Task: estimate the DFT (r2SCAN) result for Zn5Ni4Fe (space group P4/mmm).
Answer: field gradient Vzz (Fe) 5.83 ×10²¹ V/m² and field gradient's asymmetry (Fe) 0.00

Q: What does HSE06 + spin-orbit coupling give for holes in Sr2OTe (space group P4/nmm)?
A: The highest power factor over relaxation time (300 K) is 9.1 ×10¹⁰ W/(m K² s), the highest power factor over relaxation time (600 K) is 19 ×10¹⁰ W/(m K² s) and the highest power factor over relaxation time (900 K) is 32 ×10¹⁰ W/(m K² s).